SrCd<sub>2</sub>P<sub>2</sub> [P-3m1] by r²SCAN+rVV10 → conventional cell volume 118.1 Å³, number of atoms in the cell 5, volume per atom 23.62 Å³
Sn<sub>3</sub>Si<sub>4</sub>C<sub>3</sub> [R3m] by DFT (LDA) → volume of the conventional unit cell (hexagonal axes) 507.9 Å³, number of formula units Z 3
zuktamrurite (FeP<sub>2</sub>) by DFT-r2SCAN → cell volume 75.91 Å³, number of atoms in the cell 6
HfSSe [P2/m] by PET-MAD-S 1.6+D3(BJ) (machine-learned potential) → conventional cell volume (6 atoms) 143.4 Å³
Ti<sub>4</sub>MoNi [P4/mmm] by DFT-r2SCAN → unit cell volume (6 atoms) 91.88 Å³
HfVInN [P-3m1] by mBEEF → volume of the conventional unit cell (8 atoms) 118.3 Å³
Si<sub>2</sub>I [R-3m] by rev-vdW-DF2 → unit cell volume (hexagonal axes, Z = 6) 483.7 Å³
CuAu-ordered Ga<sub>2</sub>SbAs by PET-OMAD-S+D3(BJ) (machine-learned potential) → cell volume V 98.61 Å³, number of atoms in the cell 4, volume per atom 24.65 Å³
Li<sub>2</sub>La<sub>2</sub>Ge<sub>3</sub> [Cmcm] by LAK → unit cell volume 630.4 Å³, number of formula units Z 4
SbS<sub>2</sub> [C2] by DFT (LDA) → volume of the conventional unit cell 526.0 Å³, number of formula units Z 8
HfZrPd<sub>2</sub>Au<sub>4</sub> [P2/c] by DFT-r2SCAN → unit cell volume (16 atoms) 277.6 Å³, volume per atom 17.35 Å³
LaLuNb<sub>2</sub>O<sub>8</sub> [Cm] by DFT-PBEsol → volume of the conventional unit cell 316.4 Å³, number of atoms in the cell 24
MgCuGaTe<sub>3</sub> [Cm] by DFT (LDA) → cell volume V 334.9 Å³, number of formula units Z 2
Ag<sub>2</sub>CdZn<sub>3</sub>Al<sub>2</sub>S<sub>8</sub> [P1] by DFT-PBEsol → volume of the unit cell 329.6 Å³, number of formula units Z 1
InGaP2 [P3m1] by PBEsol+D3(BJ) → cell volume V (4 atoms) 90.01 Å³
Ba<sub>2</sub>Mn<sub>2</sub>Bi<sub>2</sub>O [P6<sub>3</sub>/mmc] by DFT-r2SCAN → conventional cell volume 404.9 Å³, number of formula units Z 2
Fe<sub>2</sub>Cu<sub>4</sub>PtNi [Amm2] by DFT-PBEsol → unit-cell volume (16 atoms) 190.1 Å³, volume per atom 11.88 Å³
Pd<sub>2</sub>Te<sub>3</sub> [R-3m] by rev-vdW-DF2 → volume of the conventional unit cell (hexagonal axes) 715.0 Å³, number of atoms in the cell 30
K2BeSiS4 [C2] by DFT-r2SCAN → unit cell volume 390.7 Å³, number of formula units Z 2, volume per atom 24.42 Å³
ZrNb3N4 [Pm-3m] by PET-MAD-S 1.6 (machine-learned potential) → cell volume V (Z = 1) 89.12 Å³, volume per atom 11.14 Å³
SnSr6GeNF [F-43m] by PBEsol+D3(BJ) → cell volume V 1028 Å³, number of atoms in the cell 40
SnSbTe [P-3m1] by DFT-r2SCAN → conventional cell volume 209.8 Å³, number of atoms in the cell 6, volume per atom 34.96 Å³
Co<sub>3</sub>PdPt<sub>3</sub> [R3] by revPBE → cell volume V (hexagonal axes, 21 atoms) 295.1 Å³, volume per atom 14.05 Å³
KInSe<sub>2</sub> [I4/mcm] by DFT-r2SCAN → cell volume V 460.8 Å³, number of atoms in the cell 16
CrCl<sub>2</sub> [Pnnm] by r²SCAN+rVV10 → cell volume (6 atoms) 132.7 Å³
epsilon-FeSi-type NiSi by PET-OMat-S (machine-learned potential) → cell volume V (8 atoms) 91.42 Å³
B3As2Sb [P-4m2] by DFT-HSE06 → conventional cell volume 179.5 Å³, number of formula units Z 2, volume per atom 14.95 Å³
Heusler Pd<sub>2</sub>ZrAl [Fm-3m] by vdW-DF3-opt2 → cell volume V 264.5 Å³, number of formula units Z 4
RbLiCdS<sub>2</sub> [I-4m2] by rMS-RPBEl → unit cell volume (10 atoms) 262.6 Å³
AlN [P6<sub>3</sub>/mmc] by DFT-r2SCAN → cell volume V 33.64 Å³, number of atoms in the cell 4
TlAl3P4 [P3m1] by DFT-HSE06 → volume of the conventional unit cell (Z = 1) 176.1 Å³, volume per atom 22.02 Å³
YZrCu<sub>2</sub>Ga<sub>2</sub> [P-6m2] by DFT-PBEsol → conventional cell volume (Z = 1) 104.5 Å³